DFT results

| Compound | Space group | Theory | G-modulus [GPa] | Young's modulus (Y) [GPa] | Poisson's ratio (μ) | Volumetric mass density [g/cm^3] | Bulk modulus of elasticity [GPa] | Universal elastic anisotropy index | measured |
|---|---|---|---|---|---|---|---|---|---|
| MoGe2 | P6_222 | r²SCAN | 117 | 288 | 0.23 | 8.88 | 176 | 0.05 | MoGe2 (β, MoSi2 type, I4/mmm): density 8.91 g/cm³ (calculated from X-ray cell) |